First-principles data

Crystal  Symmetry  Method  Remark  Result
ordered Ga₀.₅Al₀.₅Sb  Cm, no. 8  GGA-PBEsol  -  unit cell volume 926.5 Å³; number of atoms in the cell 32
Sc₄In₂O  I4/mmm, no. 139  SevenNet-0 (machine-learned potential)  doubtful: it relaxed to a cell whose proportions differ from the given one's by over 8%  unit cell volume 297.6 Å³; number of atoms in the cell 14
ZrRu₂Sn  Fm3̄m, no. 225  HISS  -  unit cell volume 260.4 Å³; number of formula units Z 4
HfPtSSe₃  P3m1, no. 156  PBEsol+D3(BJ)-ATM  -  unit cell volume 123.9 Å³; number of atoms in the cell 6; volume per atom 20.64 Å³
Ti₆RhTe₂  P6̄2m, no. 189  mBEEF  -  unit cell volume 157.8 Å³; number of atoms in the cell 9; volume per atom 17.54 Å³
ZrSn₃S₈  R3̄m, no. 166  GGA-PBE  -  unit cell volume (hexagonal axes) 881.7 Å³; number of formula units Z 3; volume per atom 24.49 Å³
NaCl-type NaI  -  DFT-LDA  -  unit cell volume 245.7 Å³; number of formula units Z 4; volume per atom 30.71 Å³
NiAs-type PtSn  P6₃/mmc, no. 194  OFR2  -  unit cell volume (Z = 2) 80.16 Å³
ScP₂  P6/mmm, no. 191  GGA-PBE  -  unit cell volume (3 atoms) 50.30 Å³; volume per atom 16.77 Å³
Sr2Pd4CuGa3  P-4m2  r²SCAN  -  unit cell volume 195.5 Å³; number of atoms in the cell 10; volume per atom 19.55 Å³
In₄GaSb₂As₃  Cm, no. 8  r²SCAN  -  unit cell volume 596.6 Å³; number of formula units Z 2
Ba₃FeTa₂O₉  P3̄m1, no. 164  r²SCAN  -  unit cell volume 207.2 Å³; number of atoms in the cell 15